Calculated properties

When BaSnI4 in C2/m, monoclinic is calculated with r²SCAN+rVV10, the cell volume is 551.8 Å³, the number of atoms in the cell is 12 and the volume per atom is 45.98 Å³.

When Ce2TiO6 in Ccce is calculated with r²SCAN, the unit cell volume is 451.8 Å³ and the number of formula units Z is 4.

We ran LDA on TiNiGe2 in Pmn2_1, orthorhombic and found that its conventional cell volume is 111.0 Å³ and its number of atoms in the cell is 8.

We ran PET-OMAD-S (machine-learned potential) on PbSnS2 in R-3m, rhombohedral and found that its volume of the unit cell (hexagonal axes) is 295.7 Å³, its number of formula units Z is 3 and its volume per atom is 24.64 Å³.

When K2Na2ZnAs2 in R-3m, rhombohedral is calculated with r²SCAN, the unit-cell volume (hexagonal axes, Z = 3) is 670.1 Å³.

We ran r²SCAN on TiAu2Zn in P4/mmm, tetragonal and found that its cell volume (4 atoms) is 65.20 Å³.

We ran r²SCAN on Zr2RhIr in Cmcm, orthorhombic and found that its unit cell volume (16 atoms) is 292.0 Å³.

When TaNb6Ru in I4/mmm, tetragonal is calculated with r²SCAN, the conventional cell volume (Z = 2) is 277.4 Å³.

We ran r²SCAN on LaNi4Cu in P-6m2, hexagonal and found that its volume of the unit cell (6 atoms) is 85.26 Å³.

We ran PBEsol on NaAg7O4 in R-3m, rhombohedral and found that its cell volume V (hexagonal axes) is 631.3 Å³ and its number of atoms in the cell is 36.

We ran PBEsol on InScN2 in P3m1, trigonal and found that its volume of the unit cell (4 atoms) is 59.13 Å³ and its volume per atom is 14.78 Å³.

We ran HSE06 on BeMn2Se2Te in P3m1 (remark: not the ground state) and found that its unit cell volume is 150.2 Å³, its number of formula units Z is 1 and its volume per atom is 25.04 Å³.